1. C16H14CdN6S4 (space group P-1): r2SCAN+rVV10 VB1–VB2 splitting 0.01 eV
2. C4H12Cl4N2Pt (space group Cmce): r2SCAN+rVV10 VB1–VB2 splitting 0.00 eV